Calculated properties

orthorhombic Sr2CaP2 [No. 36]; DFT-r2SCAN (remark: signs depend on the cell's orientation); second harmonic generation (SHG) coefficient d33: 6.45 pm/V; second harmonic generation (SHG) coefficient d32: -6.06 pm/V; second harmonic generation (SHG) coefficient d31: -2.49 pm/V
Zn2NF [Pna21]; DFT-r2SCAN (remark: signs depend on the cell's orientation); second harmonic generation (SHG) coefficient d33: -1.56 pm/V; second harmonic generation (SHG) coefficient d31: 1.31 pm/V; second harmonic generation (SHG) coefficient d32: 0.07 pm/V